First-principles data

Ba3O9SrU2 (C2, No. 5) by HSE06 => calculated electronic band gap 3.9 eV
Sr2NiRh3 (R-3m) by r2SCAN => shear modulus G 38.0 GPa, Young's modulus of elasticity 102 GPa, negative ratio of transverse to axial strain 0.34, crystallographic density Dx 8.17 g/cm3, bulk modulus (K) 106 GPa, AU 0.09
LaYPd2 (P4/mmm) by r²SCAN+SOC => ΔHf -0.8 eV atom⁻¹
Sr3Te2Br2 (R-3m), Rb on Sr's site by the study of a defect (r²SCAN+rVV10, along one configuration coordinate) => width of the acceptor-related luminescence band at room temperature 0.30 eV, defect electron-phonon coupling strength (Huang-Rhys S) 19.3
BiBrCdO2 (P21/m, No. 11) by r²SCAN+rVV10 => electron effective mass for density of states calculations 0.55 m0, electron effective density of states (Nc) at 300 K 1e+19 per cm³, energy of the next conduction band above the lowest one 0.98 eV, valence-band hole effective mass 1.8 m0, valence band DOS mass 3.0 m0, effective valence band density of states (300 K) 1.3e+20 per cm³
Hf2Sb3Sn (P-4m2, No. 115) by PBEsol => lowest Γ-point phonon frequency excluding acoustic modes (imaginary reported as negative) 65.86 cm-1
Ba2STe (R-3m, No. 166) by r²SCAN+rVV10 => mean Ba on-site force constant 65 N/m, mean Te on-site force constant 64 N/m, mean S on-site force constant 52 N/m
CaCdF8NaY (I-4m2, No. 119) by r2SCAN => VB1–VB2 splitting 0.03 eV